Simulation summary

| compound | symmetry | method | result |
|---|---|---|---|
| CdPb2HgSTe3 | Pm | DFT-LDA | cell volume V 273.9 Å³; number of atoms in the cell 8; volume per atom 34.24 Å³ |
| cubic MnMo | No. 221 | DFT (PBE) | cell volume V 26.94 Å³; number of formula units Z 1 |
| Nb4P2O | P-6m2 | PET-MAD-S 1.6 (machine-learned potential) | cell volume V (Z = 1) 110.1 Å³ |
| monoclinic CuHg₂InTe₄ | No. 8 | DFT-LDA | cell volume V (16 atoms) 496.6 Å³ |
| Ge-I | - | DFT (PBE) | cell volume V (8 atoms) 190.7 Å³ |
| trigonal Hf₃SnS₅Te₃ | No. 156 | rev-vdW-DF2 | cell volume V (12 atoms) 304.1 Å³ |
| orthorhombic PbGeO₄ | No. 31 | SevenNet-0+D3(BJ) (machine-learned potential) | cell volume V (Z = 2) 143.2 Å³ |
| orthorhombic Mg₃CdH₆F₂ | No. 38 | DFT (PBEsol) | cell volume V 260.4 Å³; number of atoms in the cell 24 |
| Hf3TiS4Se4 | Cm | r²SCAN+D3(BJ) | cell volume V 554.8 Å³; number of formula units Z 2 |
| trigonal BaMnO₂ | No. 152 | r²SCAN+U | cell volume V (12 atoms) 210.2 Å³ |
| Li2MnMo3O8 | P63mc | DFT (PBE) | cell volume V (Z = 2) 304.4 Å³; volume per atom 10.87 Å³ |
| RaCu2GeSe2S2 | P3121 | DFT (r2SCAN) | cell volume V 575.5 Å³; number of formula units Z 3 |